Simulation summary

Crystal; Case; Theory; Result
Y₃PTe₂; film with its surfaces parallel to the (10-10) planes, around 11 Å in thickness, indices relative to the ordered structure's axes, outermost Te exchanged for S; r²SCAN; density of states within about 0.2 eV of the Fermi level 0.497 states/eV per atom
trirutile CoSb₂O₆; (001) facet, CoO₂-terminated, with SbO₂ beneath, from the bulk band edges; r2SCAN+U; surface electron affinity 5.33 eV